DFT results

| Crystal | Symmetry | Method | Result |
|---|---|---|---|
| SrCuGaF6 | C2 | r²SCAN | energy above the convex hull 119 meV/atom; cohesive energy (E<sub>coh</sub>) 4.45 eV per atom; ρ 4.30 g/cm^3 |
| MnNb<sub>4</sub>O<sub>12</sub> | P1 | r2SCAN+U | energy above the convex hull 53 meV/atom; ρ 4.84 g/cm^3 |
| Ba3In2(AsO4)4 | P21/c | r²SCAN | energy above the convex hull 0.0 meV/atom; cohesive energy (E<sub>coh</sub>) 4.81 eV per atom; ρ 5.29 g/cm^3 |
| AuF<sub>3</sub>O<sub>9</sub>S<sub>3</sub> | P2<sub>1</sub>/c | r2SCAN+rVV10 | energy above the convex hull 0.0 meV/atom; cohesive energy (E<sub>coh</sub>) 3.88 eV per atom; ρ 3.61 g/cm^3; spin-orbit-corrected formation energy per atom -1.300 eV per atom |